## In₂Ga₂P₃As (R3m, rhombohedral)
r2SCAN results
unit cell volume (hexagonal axes, 24 atoms): 566.3 Å³